Calculations on CdHgZnSe3 (P3m1) with MACE-MPA-0 (machine-learned potential) (remark: without LO-TO splitting) yield a top zone-centre optical mode of 201 1/cm.
Calculations on Rb2TlNpSe4 (P2/m) with r2SCAN+rVV10 yield a plasma frequency of 1.45 eV, a root mean square (RMS) electron velocity on the Fermi surface of 3.22 ×10⁵ m/s, a resistivity–mean free path product (ρλ) of 77.3 ×10⁻¹⁶ Ω m², a lowest plasma frequency ωp of 0.45 eV, a largest principal plasma frequency of 1.93 eV and a ρ0λ along the best axis of 43.8 ×10⁻¹⁶ Ω m².